| Crystal | Space group | System | Functional | Remark | Result |
|---|---|---|---|---|---|
| Ru (10$\bar{1}$0) [P6$_3$/mmc]/CdZnTe$_2$ (100) [P$\bar{4}$m2] [zincblende (110)] | - | - | r2SCAN+rVV10 | this method failed a lab check: work of separation | work of separation 2.16 J m⁻² |
| Pb$_3$O$_4$ (100) [Pbam]/Ge$_3$N$_4$ (10$\bar{1}$0) [P31c] interface | - | - | r2SCAN+rVV10 with HSE06 band edges | - | valence band offset (Pb$_3$O$_4$ relative to Ge$_3$N$_4$) -0.42 eV; conduction band offset (Pb$_3$O$_4$ relative to Ge$_3$N$_4$) -2.51 eV |
| C14H14O3 | P-1 | - | r2SCAN+rVV10 | - | elastic stiffness constant C$_{44}$ 5.0 GPa; elastic stiffness constant C$_{55}$ 5.0 GPa; elastic stiffness constant C$_{66}$ 5.6 GPa; elastic stiffness constant C$_{14}$ 1.0 GPa; elastic stiffness constant C$_{15}$ 2.1 GPa; elastic stiffness constant C$_{16}$ -0.6 GPa |
| Pr$_2$InTe | R$\bar{3}$m | (10$\bar{1}$4) surface plane | r2SCAN+rVV10 | - | surface energy σ 0.78 J m⁻² |
| LiZn (111) [Fd$\bar{3}$m]/BaMg$_2$As$_2$ (0001) [P$\bar{3}$m1] | - | - | r2SCAN+rVV10 | - | shortest interatomic distance across the interface 2.76 Å; interface dipole 0.13 eV |
| AgHg$_2$GaTe$_4$ | I$\bar{4}$2m | - | r2SCAN+rVV10 | - | electric field gradient V$_{zz}$ at Te -20.0 ×10²¹ V/m²; η of the EFG at Te 0.83 |
| silver(II) sulphate | P$\bar{1}$ | - | r2SCAN shifted to the HSE06 gap | - | theoretical absorption edge offset above E$_g$ 0.02 eV; direct-transition absorption onset at α = 10 × 10⁴ cm⁻¹ 2.05 eV; η$_{max}$ of an ideal 0.5 μm thick solar cell (direct transitions only) 22.1 % |
| HfTaC$_2$ | R$\bar{3}$m | - | r²SCAN | - | transport spin polarisation P$_t$ (negative for minority spin) 0.00 %; lowest intraband plasma frequency over all polarization directions 6.30 eV; largest plasma energy ħω_p along any direction 6.67 eV; ρ × λ 10.2 10⁻¹⁶ Ω m²; minimum ρλ over the transport axes 9.5 10⁻¹⁶ Ω m²; product of bulk resistivity and mean free path along the least favourable axis 10.6 10⁻¹⁶ Ω m² |
| ordered K$_2$MgSn$_{0.5}$Ge$_{0.5}$ | Amm2 | - | r²SCAN | - | mean net atomic charge of K from Bader analysis 0.72 e; mean net atomic charge of Mg from Bader analysis 1.08 e; mean net atomic charge of Sn from Bader analysis -2.51 e; mean net atomic charge of Ge from Bader analysis -2.55 e |
| YMn2O5 | Pbam | (100) surface | r²SCAN | - | surface ionisation energy 5.12 eV |
| Mn$_3$Pd$_4$In | I4/mmm | under 2 GPa pressure | PBEsol | not the ground state | electronic density of states near the Fermi level (within about 0.2 eV) 0.486 states/eV per atom; electron spin polarization in an energy window around E$_F$ -35.65 %; maximum spin magnetic moment on a single atom 3.856 μ_B; magneto-crystalline anisotropy energy per atom (positive values indicate an easy axis) -0.086 meV/atom; magnetocrystalline anisotropy energy density (positive for an easy axis) -0.930 MJ/m³; orbital magnetic moment of the most magnetic element 0.012 μ_B |
| Ac$_3$NbO$_7$ | Cmm2 | - | HSE06 | - | theoretical E$_g$ (direct) 4.90 eV |
| Ga7N2P2As3 | R3m | +1.5% biaxial strain in the (0001) plane | HSE06 | - | E$_{strain}$ 4.873 meV/atom; mean biaxial stress (tension positive) 2.709 GPa |
| kutnohorite CaMn(CO$_3$)$_2$ | - | - | r2SCAN+U | - | Θ$_{CW}$ -12 K |
| Pt$_2$Si (112) [I4/mmm]/Nb (110) [Im$\bar{3}$m] | - | - | r2SCAN+rVV10 | - | work of separation 4.23 J m⁻²; shortest interatomic distance across the interface 2.68 Å; work function of Pt$_2$Si minus that of Nb 0.61 eV |
| Sc$_2$PtSe | Cmcm | - | r²SCAN | - | bare plasma frequency ω$_{pl}$ 3.49 eV; v$_F$,rms 3.70 ×10⁵ m/s; ρλ 17.2 ×10⁻¹⁶ Ω m²; smallest intraband plasma frequency 1.51 eV; highest plasma frequency ω$_p$ in any direction 4.28 eV; ρλ product along the best axis 12.3 ×10⁻¹⁶ Ω m² |